Computed values

Hf2MoPd (Fm-3m) by r2SCAN => shear elastic modulus 77 GPa, Young's modulus 201 GPa
NaSnSi2As3 (P63) by r2SCAN => shear elastic modulus 26 GPa, Young's modulus 66 GPa
TaCrAgS4 (No. 74) by r2SCAN => shear elastic modulus 24.6 GPa, Young's modulus 67.1 GPa, ν 0.36, ρ 5.66 g/cc, bulk modulus −V(∂P/∂V) 82.6 GPa, universal anisotropy index (5G_V/GR + KV/KR − 6) 0.59
Pd2Ta3 (No. 139) by r²SCAN+rVV10 => shear elastic modulus 68 GPa, Young's modulus 184 GPa
Cr4Cu3SrO12 (No. 204) by r²SCAN+U => shear elastic modulus 122 GPa, Young's modulus 310 GPa, ν 0.27, ρ 5.84 g/cc, bulk modulus −V(∂P/∂V) 222 GPa, universal anisotropy index (5G_V/GR + KV/KR − 6) 0.05
Ba2ZnHfSe5 (Cmc21) by r²SCAN+rVV10 => shear elastic modulus 24.0 GPa, Young's modulus 61.1 GPa, ν 0.27, ρ 6.10 g/cc, bulk modulus −V(∂P/∂V) 43.7 GPa, universal anisotropy index (5G_V/GR + KV/KR − 6) 0.72
AlY3C3 (No. 51) by r²SCAN+rVV10 => shear elastic modulus 55.3 GPa, Young's modulus 138 GPa, ν 0.24, ρ 4.39 g/cc, bulk modulus −V(∂P/∂V) 88.1 GPa, universal anisotropy index (5G_V/GR + KV/KR − 6) 0.10